Compound; Space group; Method; Result
AgCu2Sn; #187; LDA; "unit cell volume 62.55 Å³; number of formula units Z 1"
CrMoO6; #90; LDA; "unit cell volume (16 atoms) 198.3 Å³; volume per atom 12.39 Å³"
BaYCuO3; Cmce; r2SCAN+rVV10; unit cell volume (48 atoms) 790.1 Å³
ZrNiGe2Si2; #5; PBEsol; "unit cell volume 184.8 Å³; number of formula units Z 2"
SrAgAs; #194; r2SCAN+rVV10; "unit cell volume (6 atoms) 146.7 Å³; volume per atom 24.45 Å³"
SnGeSi6; #8; SG4; "unit cell volume 347.2 Å³; number of formula units Z 2"
Ti5Zn2Al; #123; r2SCAN; unit cell volume (8 atoms) 129.1 Å³
Ag8GaAl2; C2/m; r2SCAN; "unit cell volume 367.6 Å³; number of formula units Z 2; volume per atom 16.71 Å³"